SevenNet-0 (machine-learned potential) gives Ba₂MnFeO₆ (space group P4/mmm) a unit cell volume (Z = 1) of 130.6 Å³.
DFT (PBEsol) gives Ge₄Si (space group C2/m) a unit cell volume of 446.7 Å³ and a number of formula units Z of 4.
DFT (PBEsol) gives Ba₉TeSe₂ (space group C2/m) a unit cell volume (24 atoms) of 1237 Å³.
r2SCAN+D4 gives Bi2Ge2S5 (space group P-3m1) a unit cell volume of 212.8 Å³, a number of atoms in the cell of 9 and a volume per atom of 23.64 Å³.
r2SCAN+rVV10 gives CsLaTeBr₂ (space group Cmcm) a unit cell volume (20 atoms) of 831.8 Å³.
DFT (PBEsol) predicts that Pb₂MgZnS₄ (space group Pmmm) has a unit cell volume of 173.7 Å³ and a number of formula units Z of 1.
DFT (r2SCAN) predicts that As₃P (space group Cmcm) has a unit cell volume of 334.4 Å³ and a number of atoms in the cell of 16.
DFT (PBEsol) gives CuGaS₂ (space group R3̄m) a unit cell volume (hexagonal axes) of 227.5 Å³ and a number of formula units Z of 3.
MACE-MPA-0 (machine-learned potential) predicts that Mn₂YNbO₆ (space group Cc) has a unit cell volume of 568.6 Å³, a number of formula units Z of 4 and a volume per atom of 14.21 Å³.
r2SCAN+D4 gives Bi2SCl4 (space group I4/mcm) a unit cell volume (Z = 4) of 797.2 Å³.
DFT (r2SCAN) gives ScPd2Zn10 (space group Fmmm) a unit cell volume (Z = 4) of 787.8 Å³.
r2SCAN+rVV10 gives Tl₂TeBr₆ (space group Fm3̄m) a unit cell volume (Z = 4) of 1168 Å³ and a volume per atom of 32.45 Å³.
DFT (r2SCAN) predicts that VMoN₂ (space group Pmm2) has a unit cell volume of 37.36 Å³, a number of formula units Z of 1 and a volume per atom of 9.340 Å³.
DFT (PBEsol) gives TiVO₄ (space group Pmc2₁) a unit cell volume of 191.9 Å³, a number of formula units Z of 2 and a volume per atom of 15.99 Å³.
PET-OMat-S+D3(BJ) (machine-learned potential) gives Mg₂NiBr₆ (space group C2/m) a unit cell volume of 453.4 Å³, a number of atoms in the cell of 18 and a volume per atom of 25.19 Å³.
DFT (r2SCAN) predicts that LiNi₁₂O₁₃ (space group R3̄m) has a unit cell volume (hexagonal axes) of 696.5 Å³, a number of formula units Z of 3 and a volume per atom of 8.930 Å³.